DFT results

Within DFT-r2SCAN, Be4Se3S [P-43m] is found to have a unit cell volume of 131.8 Å³, a number of atoms in the cell of 8 and a volume per atom of 16.47 Å³.
Within TM, monoclinic AuS [P2₁/c] is found to have a unit-cell volume of 159.3 Å³ and a number of atoms in the cell of 8.
orthorhombic Ca₂SnO₄ [Pbam] was studied in PBEsol+D3, where its unit cell volume equals 180.7 Å³ and its number of formula units Z equals 2.
Within DFT-r2SCAN, Zr2AuCu [P4/mmm] is found to have a unit cell volume (Z = 1) of 74.35 Å³.
Within DFT-r2SCAN, cubic Laves phase NaAu₂ is found to have a cell volume of 482.4 Å³ and a number of atoms in the cell of 24.
ZrWFe2 [P4/mmm] was studied in DFT-HSE06 (remark: doubtful), where its unit cell volume (4 atoms) equals 63.24 Å³ and its volume per atom equals 15.81 Å³.
A15 Mo₃Al [Pm-3n] was studied in optB86b-vdW, where its volume of the conventional unit cell equals 121.0 Å³ and its number of formula units Z equals 2.
trigonal Ru₉Rh₆PdAu₈ [P31m] was studied in DFT-r2SCAN, where its unit cell volume equals 359.0 Å³ and its number of formula units Z equals 1.
orthorhombic MnF₂ [Pmn2₁] was studied in r²SCAN+U, where its volume of the unit cell (Z = 2) equals 71.16 Å³.
Within r²SCAN+D3(BJ)+SOC, tetragonal ordered Hf₀.₂Ti₀.₈W [P4/mmm] is found to have a cell volume (10 atoms) of 161.1 Å³ and a volume per atom of 16.11 Å³.
Within rev-vdW-DF2, Cd2TeCl2 [P-3m1] is found to have a unit-cell volume (Z = 1) of 132.6 Å³.
rhombohedral Hf₂InN [R-3m] was studied in MACE-MPA-0 (machine-learned potential), where its cell volume V (hexagonal axes, 12 atoms) equals 201.1 Å³.
Within DFT-r2SCAN, hexagonal LiSmSn [P6₃mc] is found to have a volume of the unit cell (Z = 8) of 584.4 Å³.
rhombohedral Co₃Ni₂Cu₂ [R3m] was studied in EAM (force field), where its unit-cell volume (hexagonal axes, 21 atoms) equals 236.6 Å³.
trigonal Cd₃Sn₃S₂Se₄ [P-3m1] was studied in DFT-PBEsol, where its unit cell volume (Z = 1) equals 279.6 Å³ and its volume per atom equals 23.30 Å³.
Within GFN1-xTB (tight binding), monoclinic InGaAlP₃ [Cm] is found to have a unit cell volume (12 atoms) of 276.9 Å³.
monoclinic Sn₂PbTe₃ [C2/c] was studied in DFT-PBEsol, where its volume of the conventional unit cell (Z = 4) equals 760.0 Å³.
monoclinic CuZnAlSe₃ [Cm] was studied in DFT (LDA), where its unit cell volume (Z = 2) equals 252.2 Å³ and its volume per atom equals 21.02 Å³.
Within SevenNet-l3i5 (machine-learned potential), orthorhombic MgAlB₄ [Immm] is found to have a volume of the unit cell of 109.0 Å³ and a number of formula units Z of 2.
Within r²SCAN+rVV10, orthorhombic BaIn₂ [Imma] is found to have a volume of the unit cell (12 atoms) of 382.7 Å³.
Within DFT-r2SCAN, Pt5InTe2 [I4/mmm] is found to have a unit-cell volume of 334.7 Å³ and a number of formula units Z of 2.
Within DFT-r2SCAN, tetragonal HfTaGe [I4/mmm] is found to have a unit-cell volume (12 atoms) of 218.4 Å³.
hexagonal In₄Se₃S [P6₃mc] was studied in r²SCAN+rVV10, where its unit-cell volume equals 459.2 Å³, its number of formula units Z equals 2 and its volume per atom equals 28.70 Å³.
Within DFT-r2SCAN, orthorhombic ordered Hg₀.₆Zn₀.₄Se [Imm2] is found to have a volume of the unit cell (20 atoms) of 531.5 Å³ and a volume per atom of 26.58 Å³.